WAg2Ni2 (No. 12), under biaxial strain of -2% in the (001) plane by PBEsol+DMFT → electronic heat capacity coefficient γ 2.775 mJ/(mol K²)
TaNb2N3 (P63mc) by PBEsol+DMFT → electronic heat capacity coefficient γ 3.630 mJ/(mol K²)
VCuPd2 (No. 119) by PBEsol+DMFT → electronic heat capacity coefficient γ 26.964 mJ/(mol K²)
Ni2PdS4 (No. 65) by PBEsol+DMFT → electronic heat capacity coefficient γ 11.732 mJ/(mol K²)
MoIr (No. 123) by PBEsol+DMFT → electronic heat capacity coefficient γ 2.586 mJ/(mol K²)
ordered RuCo4In2.5Ga0.5 (No. 139) by PBEsol+DMFT → electronic heat capacity coefficient γ 79.016 mJ/(mol K²)
Ti2CuAu3 (No. 99) by PBEsol+DMFT → electronic heat capacity coefficient γ 15.396 mJ/(mol K²)
niobium diboride (NbB2) (No. 59) by PBEsol+DMFT → electronic heat capacity coefficient γ 4.398 mJ/(mol K²) [expt.: NbB2 (P6/mmm): Sommerfeld coefficient = 2.331 mJ/(mol K²)]
Co2CrSe4 (P-42m) by PBEsol+DMFT → electronic heat capacity coefficient γ 63.854 mJ/(mol K²)
TbNi2Ge2 (No. 139) by PBEsol+DMFT → electronic heat capacity coefficient γ 8.690 mJ/(mol K²)
Co4Ga3Ge (No. 123), +1% uniaxial deformation along [110] by PBEsol+DMFT → electronic heat capacity coefficient γ 32.192 mJ/(mol K²)
NbPtS4 (No. 10) by PBEsol+DMFT → electronic heat capacity coefficient γ 11.874 mJ/(mol K²)
Ni2CoCuIn2 (No. 156), under biaxial strain of +3% in the (0001) plane by PBEsol+DMFT → electronic heat capacity coefficient γ 20.430 mJ/(mol K²)
V4SiC2S (No. 187), constrained to the Ti4SiC2S lattice by PBEsol+DMFT → electronic heat capacity coefficient γ 19.144 mJ/(mol K²)
Hf2Mn3Fe (No. 166), +2% uniaxial deformation along [0001] by PBEsol+DMFT → electronic heat capacity coefficient γ 47.538 mJ/(mol K²)
LaNi2N4 (No. 88) by PBEsol+DMFT → electronic heat capacity coefficient γ 8.666 mJ/(mol K²)
TiBiTe2 (No. 187) by PBEsol+DMFT → electronic heat capacity coefficient γ 11.936 mJ/(mol K²)
ZrTaNi2Ge4 (No. 99) by PBEsol+DMFT → electronic heat capacity coefficient γ 20.608 mJ/(mol K²)
Co4Pt3Ni (No. 71) by PBEsol+DMFT → electronic heat capacity coefficient γ 137.52 mJ/(mol K²)
Hf2Ti2P5 (No. 12) by PBEsol+DMFT → electronic heat capacity coefficient γ 7.029 mJ/(mol K²)
ZrMoS4 (No. 160) by PBEsol+DMFT → electronic heat capacity coefficient γ 2.898 mJ/(mol K²)
Nb3Mn5Co3Zn (No. 156) by PBEsol+DMFT → electronic heat capacity coefficient γ 44.24 mJ/(mol K²)
CoTa (Pm-3m) by PBEsol+DMFT (remark: not the ground state) → electronic heat capacity coefficient γ 15.678 mJ/(mol K²)
Ru2Ir3Zn (No. 123), (1 1 0)-oriented surface, slab thickness = 3.8 Å by PBEsol+DMFT → electronic heat capacity coefficient γ 30.168 mJ/(mol K²)